When Au2Bi3 (P6_3/mmc) is calculated with r2SCAN+rVV10, the energy above hull is 28 meV/atom, the cohesive energy is 3.03 eV/atom, the states at Fermi level is 0.37 per eV per atom, the unenhanced Sommerfeld coefficient is 4.30 mJ/(mol K²), the density is 12.56 g/cm³ and the formation energy with spin-orbit coupling is 0.067 eV/atom.

We ran r2SCAN meta-GGA on D019 Fe3Ga and found that its energy above hull is 38 meV/atom, its cohesive energy is 4.30 eV/atom, its states at Fermi level is 0.49 per eV per atom, its unenhanced Sommerfeld coefficient is 4.64 mJ/(mol K²) and its density is 8.07 g/cm³.

We ran r2SCAN meta-GGA on Ni2Pt6Ga (C2/m) and found that its energy above hull is 26 meV/atom, its cohesive energy is 5.39 eV/atom, its states at Fermi level is 0.61 per eV per atom, its unenhanced Sommerfeld coefficient is 12.96 mJ/(mol K²), its density is 17.56 g/cm³ and its formation energy with spin-orbit coupling is -0.239 eV/atom.

When SnTeSe4 (C2/m) is calculated with r2SCAN+rVV10, the vibrational entropy (50 K) is 38.4 J/(mol K), the vibrational entropy (100 K) is 100.2 J/(mol K), the vibrational entropy (200 K) is 189.0 J/(mol K), the vibrational entropy (298 K) is 246.0 J/(mol K), the vibrational entropy (600 K) is 348.6 J/(mol K) and the vibrational entropy (1000 K) is 424.8 J/(mol K).

We ran r2SCAN meta-GGA on La2Ni3AgGe4 (P-4m2) and found that its energy above hull is 43 meV/atom, its cohesive energy is 4.65 eV/atom, its states at Fermi level is 0.51 per eV per atom, its unenhanced Sommerfeld coefficient is 12.1 mJ/(mol K²) and its density is 7.88 g/cm³.

When CoCuP (P4/nmm) is calculated with PBEsol+DMFT, the electronic heat capacity coefficient γ is 4.422 mJ/(mol K²).

When ZrCo2Cu (P4/mmm) is calculated with r2SCAN meta-GGA, the energy above hull is 194 meV/atom, the cohesive energy is 4.79 eV/atom, the states at Fermi level is 0.42 per eV per atom, the unenhanced Sommerfeld coefficient is 3.96 mJ/(mol K²) and the density is 8.67 g/cm³.

We ran r2SCAN meta-GGA on La2CoSn2 (C2/m) and found that its energy above hull is 123 meV/atom, its cohesive energy is 4.43 eV/atom, its states at Fermi level is 0.32 per eV per atom, its unenhanced Sommerfeld coefficient is 3.80 mJ/(mol K²), its density is 6.94 g/cm³ and its formation energy with spin-orbit coupling is -0.616 eV/atom.

When LaPt3Al2 (P6/mmm) is calculated with r2SCAN meta-GGA, the energy above hull is 0.0 meV/atom, the cohesive energy is 5.88 eV/atom, the states at Fermi level is 0.31 per eV per atom, the unenhanced Sommerfeld coefficient is 4.38 mJ/(mol K²), the density is 11.87 g/cm³ and the formation energy with spin-orbit coupling is -1.171 eV/atom.

When Sc3RuPt2Ge3 (Amm2) is calculated with r2SCAN meta-GGA, the energy above hull is 23 meV/atom, the cohesive energy is 5.62 eV/atom, the states at Fermi level is 0.49 per eV per atom, the unenhanced Sommerfeld coefficient is 10.44 mJ/(mol K²), the density is 9.30 g/cm³ and the formation energy with spin-orbit coupling is -1.018 eV/atom.

We ran PBEsol+DMFT on Zr2Co2FeNi (C2/m) (on the lattice of Zr2Co2NiPd) and found that its electronic heat capacity coefficient γ is 34.140 mJ/(mol K²).

When Ag2PtZrO5 (Pnma) is calculated with PET-MAD, harmonic, on a structure that the potential relaxed and DFT didn't, the ratio of the lowest phonon gap's upper edge to its lower (1 if there is no gap) by a learned potential is 1.07, the zero-point energy by a learned potential is 57.9 meV per atom and the vibrational entropy at 298 K by a learned potential is 218.7 J/(mol K).

We ran PBEsol+DMFT on V2Mo5 (C2/m) and found that its electronic heat capacity coefficient γ is 10.689 mJ/(mol K²).

We ran PBEsol+DMFT on La2FeCo3As2N2 (Cm) and found that its electronic heat capacity coefficient γ is 55.18 mJ/(mol K²).

When Cd2SnSiP4 (I-4) is calculated with r2SCAN meta-GGA, the vibrational entropy (50 K) is 32.0 J/(mol K), the vibrational entropy (100 K) is 82.4 J/(mol K), the vibrational entropy (200 K) is 170.4 J/(mol K), the vibrational entropy (298 K) is 236.8 J/(mol K), the vibrational entropy (600 K) is 366.4 J/(mol K) and the vibrational entropy (1000 K) is 466.4 J/(mol K).

We ran r2SCAN meta-GGA on Cs8Ta6O19 (I4/m) and found that its isochoric heat capacity (50 K) is 231 J/(mol K), its isochoric heat capacity (100 K) is 376 J/(mol K), its isochoric heat capacity (200 K) is 561 J/(mol K), its isochoric heat capacity (298 K) is 663 J/(mol K), its isochoric heat capacity (600 K) is 772 J/(mol K) and its isochoric heat capacity (1000 K) is 802 J/(mol K).